Computed values

formula	symmetry	method	result
PbFeO3	R3	r2SCAN+U	volume of the conventional unit cell (hexagonal axes) 369.9 Å³; number of formula units Z 6
Cd6Zn3HgSe2Te8	C2	r²SCAN	cell volume V (40 atoms) 1275 Å³
Nb3Al	P63/mmc	r²SCAN	volume of the unit cell (Z = 2) 140.7 Å³
TaNb3As2P2	Pmm2, #25	GGA-PBE	unit cell volume 135.6 Å³; number of formula units Z 1; volume per atom 16.95 Å³
NaCl-type SnSe	-	DFT-LDA	unit cell volume (8 atoms) 210.6 Å³
rock-salt BaO	-	GGA-PBEsol	volume of the conventional unit cell (Z = 4) 165.5 Å³; volume per atom 20.68 Å³
NaTmMg2Pb4	I4/mmm, #139	r²SCAN	cell volume 417.4 Å³; number of atoms in the cell 16
Ti4AuZn3	P4/mmm	SevenNet-l3i5 (machine-learned potential)	volume of the conventional unit cell 127.7 Å³; number of atoms in the cell 8